Computed values

beta-Sn (I41/amd), -2.4% biaxial strain in the (001) plane, other dimensions held by PBEsol → electronic DOS in a window of about ±0.2 eV centered on the Fermi energy 0.437 states/eV per atom, average vF 13.20 10⁵ m/s, Drude plasma energy ħω_p averaged over directions 9.280 eV, bare in-plane plasma frequency ωp,ab 9.513 eV, bare c-axis plasma frequency ωp,c 8.797 eV, orientation-averaged ρλ product 8.209 10⁻¹⁶ Ω m²
InGa₄AlAs₆ (#156) by PBEsol → V/N 23.6 Å3/atom